With hybrid DFT (HSE06), we obtain for YZnGa2 (space group No. 123) a formation energy of -0.51 eV/atom.